DFT results

| Formula | Space group | Method | First phonon band gap edge ratio from r2SCAN (upper/lower, 1 when there is no gap) | Zero-point energy E_ZP from r2SCAN phonons [meV atom⁻¹] | Vibrational entropy S_vib at 298 K (r2SCAN) [J/(mol K)] |
|---|---|---|---|---|---|
| rhombohedral SrGe(BO₃)₂ | R3̄, #148 | r2SCAN, harmonic | 1.09 | 100.4 | 147 |
| tetragonal ZnSiN₂ | I4̄2d, #122 | r2SCAN, harmonic | 1.06 | 93.5 | 53.6 |